DFT results

ordered MgS₀.₅Se₀.₅ in P6₃mc was studied in DFT (PBEsol), where its calculated direct band gap equals 2.653 eV.
zinc-blende cadmium monosulfide in F4̄3m was studied in PBE+D3(BJ), where its calculated direct band gap equals 1.047 eV. Measurements on it find a band gap of 2.4 eV (zincblende, 300 K, direct).